At the DFT (r2SCAN) level, ThPt2B2C (I4/mmm, tetragonal) shows a Th-6d N(E_F) per eV per Th atom of 0.68, a Th-5f N(E_F) per eV per Th atom of 0.37, a Pt-5d N(E_F) per eV per Pt atom of 0.30, a B-2p N(E_F) per eV per B atom of 0.23 and a C-2p N(E_F) per eV per C atom of 0.12.
According to DFT (r2SCAN), Hf2MnAl (P4/mmm) has a Hf-5d N(E_F) per eV per Hf atom of 0.30, a Mn-3d N(E_F) per eV per Mn atom of 0.14 and an Al-3p N(E_F) per eV per Al atom of 0.042.